First-principles data

formula	symmetry	method	result	measured
Sc6NiSn2	No. 189	r²SCAN	energy above the ground-state hull 15 meV/atom; crystal binding energy relative to isolated atoms 4.48 eV atom⁻¹; Fermi-level density of states 0.66 per eV per atom; bare Sommerfeld coefficient 14.04 mJ/(mol K²); density 4.74 g/cm^3; E_form (SOC) -0.552 eV atom⁻¹	-
YHfCu4	No. 123	r²SCAN	energy above the ground-state hull 85 meV/atom; crystal binding energy relative to isolated atoms 4.47 eV atom⁻¹; Fermi-level density of states 0.37 per eV per atom; bare Sommerfeld coefficient 5.16 mJ/(mol K²); density 8.97 g/cm^3; E_form (SOC) -0.129 eV atom⁻¹	-
TaNi2Ru	No. 123	r²SCAN	energy above the ground-state hull 0.0 meV/atom; crystal binding energy relative to isolated atoms 6.21 eV atom⁻¹; Fermi-level density of states 0.64 per eV per atom; bare Sommerfeld coefficient 6.08 mJ/(mol K²); density 12.87 g/cm^3; E_form (SOC) -0.324 eV atom⁻¹	-
RuCuZn4	C2/m	r²SCAN	energy above the ground-state hull 55 meV/atom; crystal binding energy relative to isolated atoms 2.78 eV atom⁻¹; Fermi-level density of states 0.25 per eV per atom; bare Sommerfeld coefficient 3.54 mJ/(mol K²); density 8.93 g/cm^3	-
CrRhPt2	No. 123	r²SCAN	energy above the ground-state hull 22 meV/atom; crystal binding energy relative to isolated atoms 5.36 eV atom⁻¹; Fermi-level density of states 1.14 per eV per atom; bare Sommerfeld coefficient 10.72 mJ/(mol K²); density 15.79 g/cm^3; E_form (SOC) -0.286 eV atom⁻¹	-
ScNiAl5	P4/mmm	r²SCAN	energy above the ground-state hull 11 meV/atom; crystal binding energy relative to isolated atoms 4.31 eV atom⁻¹; Fermi-level density of states 0.29 per eV per atom; bare Sommerfeld coefficient 4.76 mJ/(mol K²); density 3.52 g/cm^3	-
ScCu2Au	No. 139	r²SCAN	energy above the ground-state hull 85 meV/atom; crystal binding energy relative to isolated atoms 4.19 eV atom⁻¹; Fermi-level density of states 0.36 per eV per atom; bare Sommerfeld coefficient 3.44 mJ/(mol K²); density 10.14 g/cm^3; E_form (SOC) -0.396 eV atom⁻¹	-
SrCoRuP2	No. 119	r²SCAN	energy above the ground-state hull 12 meV/atom; crystal binding energy relative to isolated atoms 4.85 eV atom⁻¹; Fermi-level density of states 0.33 per eV per atom; bare Sommerfeld coefficient 3.95 mJ/(mol K²); density 5.88 g/cm^3	-
Ir3Ga7	No. 229	r²SCAN	energy above the ground-state hull 88 meV/atom; crystal binding energy relative to isolated atoms 4.51 eV atom⁻¹; Fermi-level density of states 0.32 per eV per atom; bare Sommerfeld coefficient 7.6 mJ/(mol K²); density 10.49 g/cm^3; E_form (SOC) -0.378 eV atom⁻¹	-
V2RhC	No. 166	r²SCAN	energy above the ground-state hull 25 meV/atom; crystal binding energy relative to isolated atoms 6.14 eV atom⁻¹; Fermi-level density of states 0.83 per eV per atom; bare Sommerfeld coefficient 7.84 mJ/(mol K²); density 7.90 g/cm^3	-
CmSi2	No. 141	r²SCAN	energy above the ground-state hull 16 meV/atom; crystal binding energy relative to isolated atoms 4.92 eV atom⁻¹; Fermi-level density of states 0.44 per eV per atom; bare Sommerfeld coefficient 1.24 ×10⁻⁴ k_B/K per atom; density 8.66 g/cm^3; total magnetic moment 0.00 μB per formula unit	-
Sr2PtSi3	P6/mmm	r²SCAN	energy above the ground-state hull 0.0 meV/atom; crystal binding energy relative to isolated atoms 4.70 eV atom⁻¹; Fermi-level density of states 0.41 per eV per atom; bare Sommerfeld coefficient 5.76 mJ/(mol K²); density 5.47 g/cm^3; E_form (SOC) -0.811 eV atom⁻¹	-
Pd4CuInP	No. 123	r²SCAN	energy above the ground-state hull 33 meV/atom; crystal binding energy relative to isolated atoms 4.20 eV atom⁻¹; Fermi-level density of states 0.29 per eV per atom; bare Sommerfeld coefficient 4.83 mJ/(mol K²); density 9.91 g/cm^3	-
Mg8GaAl2	Immm	r²SCAN	energy above the ground-state hull 44 meV/atom; crystal binding energy relative to isolated atoms 2.16 eV atom⁻¹; Fermi-level density of states 0.34 per eV per atom; bare Sommerfeld coefficient 8.8 mJ/(mol K²); density 2.30 g/cm^3	-
BaAg4Ge	No. 63	r²SCAN	energy above the ground-state hull 116 meV/atom; crystal binding energy relative to isolated atoms 3.05 eV atom⁻¹; Fermi-level density of states 0.28 per eV per atom; bare Sommerfeld coefficient 3.90 mJ/(mol K²); density 7.44 g/cm^3	-
AuGe4Te5	No. 139	r2SCAN+rVV10	energy above the ground-state hull 61 meV/atom; crystal binding energy relative to isolated atoms 3.27 eV atom⁻¹; Fermi-level density of states 0.23 per eV per atom; bare Sommerfeld coefficient 5.3 mJ/(mol K²); density 7.39 g/cm^3; E_form (SOC) -0.001 eV atom⁻¹	-
Ta2Nb3	No. 12	r²SCAN	energy above the ground-state hull 0.0 meV/atom; crystal binding energy relative to isolated atoms 7.05 eV atom⁻¹; Fermi-level density of states 1.24 per eV per atom; bare Sommerfeld coefficient 14.60 mJ/(mol K²); density 11.8 g/cm^3; E_form (SOC) -0.008 eV atom⁻¹	Nb0.6Ta0.4 (alloy, Im-3m): Sommerfeld coefficient = 6.7 mJ/(mol K²)
La4IrSi	No. 11	r²SCAN	energy above the ground-state hull 80 meV/atom; crystal binding energy relative to isolated atoms 5.18 eV atom⁻¹; Fermi-level density of states 0.94 per eV per atom; bare Sommerfeld coefficient 13.32 mJ/(mol K²); density 7.05 g/cm^3; E_form (SOC) -0.586 eV atom⁻¹	-
MnRuAs	No. 189	r²SCAN	energy above the ground-state hull 0.0 meV/atom; crystal binding energy relative to isolated atoms 4.52 eV atom⁻¹; Fermi-level density of states 0.20 per eV per atom; bare Sommerfeld coefficient 1.41 mJ/(mol K²); density 8.66 g/cm^3	-
G-phase Zr6Ni7Al16	-	r²SCAN	energy above the ground-state hull 0.0 meV/atom; crystal binding energy relative to isolated atoms 4.96 eV atom⁻¹; Fermi-level density of states 0.43 per eV per atom; bare Sommerfeld coefficient 29.6 mJ/(mol K²); density 5.32 g/cm^3	-
Sr8PdBi5	I-4	r2SCAN+rVV10	energy above the ground-state hull 72 meV/atom; crystal binding energy relative to isolated atoms 3.33 eV atom⁻¹; Fermi-level density of states 0.63 per eV per atom; bare Sommerfeld coefficient 20.9 mJ/(mol K²); density 6.14 g/cm^3; E_form (SOC) -0.998 eV atom⁻¹	-
Sr2Pd5Ag12	No. 166	r²SCAN	energy above the ground-state hull 34 meV/atom; crystal binding energy relative to isolated atoms 3.28 eV atom⁻¹; Fermi-level density of states 0.33 per eV per atom; bare Sommerfeld coefficient 14.8 mJ/(mol K²); density 9.16 g/cm^3	-
Mg5ScS6	No. 12	r²SCAN	energy above the ground-state hull 78 meV/atom; crystal binding energy relative to isolated atoms 4.20 eV atom⁻¹; Fermi-level density of states 0.10 per eV per atom; bare Sommerfeld coefficient 2.8 mJ/(mol K²); density 2.78 g/cm^3	-
LaFeSi	No. 62	r²SCAN	energy above the ground-state hull 152 meV/atom; crystal binding energy relative to isolated atoms 4.81 eV atom⁻¹; Fermi-level density of states 0.53 per eV per atom; bare Sommerfeld coefficient 3.75 mJ/(mol K²); density 6.30 g/cm^3	-
ZrFeP	P4/nmm	r²SCAN	energy above the ground-state hull 8 meV/atom; crystal binding energy relative to isolated atoms 5.61 eV atom⁻¹; Fermi-level density of states 0.27 per eV per atom; bare Sommerfeld coefficient 1.92 mJ/(mol K²); density 6.67 g/cm^3	-
SrMg8Ir4	No. 139	r²SCAN	energy above the ground-state hull 36 meV/atom; crystal binding energy relative to isolated atoms 3.70 eV atom⁻¹; Fermi-level density of states 0.53 per eV per atom; bare Sommerfeld coefficient 16.4 mJ/(mol K²); density 7.20 g/cm^3; E_form (SOC) -0.321 eV atom⁻¹	-
Sr2PdP	No. 11	r2SCAN+rVV10	energy above the ground-state hull 127 meV/atom; crystal binding energy relative to isolated atoms 3.88 eV atom⁻¹; Fermi-level density of states 0.60 per eV per atom; bare Sommerfeld coefficient 5.64 mJ/(mol K²); density 4.90 g/cm^3	-
NbV2Al	No. 123	r²SCAN	energy above the ground-state hull 76 meV/atom; crystal binding energy relative to isolated atoms 5.10 eV atom⁻¹; Fermi-level density of states 0.24 per eV per atom; bare Sommerfeld coefficient 2.24 mJ/(mol K²); density 5.93 g/cm^3	-
SrAg2AlSe4	No. 23	r2SCAN+rVV10	energy above the ground-state hull 27 meV/atom; crystal binding energy relative to isolated atoms 3.82 eV atom⁻¹; Fermi-level density of states 0.34 per eV per atom; bare Sommerfeld coefficient 6.48 mJ/(mol K²); density 5.54 g/cm^3	-
La5CSe4	I4	r2SCAN+rVV10	energy above the ground-state hull 21 meV/atom; crystal binding energy relative to isolated atoms 5.83 eV atom⁻¹; Fermi-level density of states 0.47 per eV per atom; bare Sommerfeld coefficient 11.1 mJ/(mol K²); density 6.33 g/cm^3	-
CoMnPtO6	No. 163	r2SCAN+U	energy above the ground-state hull 134 meV/atom; Fermi-level density of states 0.36 per eV per atom; bare Sommerfeld coefficient 7.74 mJ/(mol K²); density 7.92 g/cm^3; E_form (SOC) -1.072 eV atom⁻¹	-
Na3YF8	No. 71	r²SCAN	energy above the ground-state hull 77 meV/atom; crystal binding energy relative to isolated atoms 4.12 eV atom⁻¹; Fermi-level density of states 0.17 per eV per atom; bare Sommerfeld coefficient 4.9 mJ/(mol K²); density 3.31 g/cm^3	-